Computed values

- beta-Y$_{2}$Si$_{2}$O$_{7}$, (100) plane strained biaxially by +1.5%, remaining dimensions unchanged: r²SCAN average nearest-neighbor distance ⟨d$_{NN}$⟩ 1.753 Å, minimum first-shell coordination distance d$_{min}$ of O 1.633 Å, longest O bond length in the first coordination shell 1.642 Å
- MgTi$_{2}$O$_{10}$P$_{2}$ [P2$_{1}$/c], Mg antisite on the Ti site (Mg$_{\mathrm{Ti}}$): r²SCAN with HSE06 band edges free-to-bound emission linewidth at 300 K (electron capture in charge state -1) 0.87 eV
- TiBr$_{2}$Cl [Amm2]: r²SCAN+U+rVV10 shortest Ti–Cl distance 2.44 Å, shortest Ti–Br distance 2.58 Å
- Rb$_{6}$O$_{2}$Se [P31m], at T = 300 K: r²SCAN+rVV10 third-order force as a percentage of the second-order force for classical thermal displacements 27, 100 × τ$_{4ph}$⁻¹/τ$_{total}$⁻¹ for heat-carrying modes 13, off-diagonal contribution to lattice thermal conductivity in percent 24
- Mg4P2IBr [I-42m]: r²SCAN+rVV10 net spin moment 0.00 μ_B/atom
- C$_{17}$H$_{15}$N$_{5}$O$_{2}$ [P1]: r²SCAN+rVV10 shifted to the HSE06 gap direct absorption onset at α = 1 μm⁻¹ 2.89 eV, calculated absorption onset energy minus bandgap 0.06 eV, direct absorption onset at α = 10 μm⁻¹ 3.18 eV, linear absorption coefficient (direct transitions, 589 nm) 0.00 per μm, ideal PCE at 0.5 μm absorber thickness (direct transitions only) 4.1 %
- AlLa$_{4}$S$_{3}$ [Pm$\bar{3}$m]: GGA-PBEsol D$_{calc}$ 5.42 g/cm³, signed distance to the hull of all other phases (positive above) 102 meV per atom, total DOS at the Fermi energy 0.33 per eV per atom
- Ga$_{6}$ZnSiN$_{8}$ [P$\bar{4}$2m]: HSE calculated VBM–CBM gap 3.06 eV